When Pb2ZrSnO6 [I4mm] is calculated with r²SCAN, the volume of the unit cell is 282.8 Å³ and the number of atoms in the cell is 20.

When palladium [Fm3̄m] is calculated with GGA-PBEsol, the volume of the conventional unit cell (4 atoms) is 58.25 Å³.

When Cd₂AsI [R3m] is calculated with LDA, the volume of the unit cell (hexagonal axes) is 371.7 Å³ and the number of formula units Z is 3.

When Ti₂Ru₄Ni₂B [I4/mmm] is calculated with r²SCAN, the volume of the conventional unit cell (18 atoms) is 225.9 Å³.

We ran r²SCAN on Lu₂CuFeO₅ [Pmn2₁] and found that its volume of the conventional unit cell (Z = 2) is 235.6 Å³ and its volume per atom is 13.09 Å³.

When TaMnC [P6̄2m] is calculated with r²SCAN, the volume of the unit cell (9 atoms) is 93.51 Å³.

When NbWMo₂ [P2/m] is calculated with revTPSS, the cell volume (Z = 1) is 64.19 Å³.

When CuVF₆ [R3̄] is calculated with r²SCAN, the unit cell volume (hexagonal axes, 24 atoms) is 283.8 Å³ and the volume per atom is 11.82 Å³.